Simulation summary

Within r²SCAN+rVV10, Ba₂TiAs₃ [Cmcm, #63] is found to have a cell volume per atom of 28.3 Å³ per atom.

a C₄H₆Mn₂O₆(010) slab [P2₁/c, #14] (outermost layer H₂O, subsurface O, from the bulk band edges) was studied in HSE06, where its CBM depth below vacuum equals 0.91 eV.

Cu₂SiTe₂Se [Cc, #9] was studied in r²SCAN+rVV10, where its formation enthalpy equals -0.14 eV per atom.

Within r²SCAN+U, MgZn4Co6O16 [Cm] is found to have a formation enthalpy of -1.33 eV per atom.

NiNpMoO₆ [P3̄1c, #163] was studied in r²SCAN+U, where its Ni-projected spin moment magnitude from a calculation with spin-orbit coupling equals 1.65 Bohr magnetons, its Np-projected spin moment magnitude from a calculation with spin-orbit coupling equals 1.27 Bohr magnetons, its Mo-projected spin moment magnitude from a calculation with spin-orbit coupling equals 1.04 Bohr magnetons and its total spin mag. moment incl. SO coupling equals 0.93 μB per formula unit.

Cu2Mn3O8 [C2/m] was studied in r²SCAN+U, where its bulk elastic modulus equals 159 GPa.

Sn3SbF9 [Pbcm] was studied in r2SCAN, where its constant-volume specific heat (Cv, 298 K) equals 0.449 J/(g K).

Within r²SCAN+rVV10 with HSE06 band edges, Ga-site Zn (Zn_Ga) in AgMg₂GaTe₄ [I4̄2m, #121] (defect formation energy minimized over growth conditions) is found to have a midgap formation energy of 0.16 eV.